Q: What does LDA give for a TaFe(110) slab in Pm$\bar{3}$m (4.3 Å film)?
A: The theoretical band-gap energy is 0.0 eV.

Task: estimate the r2SCAN result for Zn$_2$TiO$_4$ in Imma.
Answer: theoretical band-gap energy 1.9 eV
Experimentally, Zn2TiO4 (cubic inverse spinel, Fd-3m) has an optical gap of 3.44 eV (direct Tauc plot, phase assigned within multiphase powder, diffuse reflectance Tauc plot).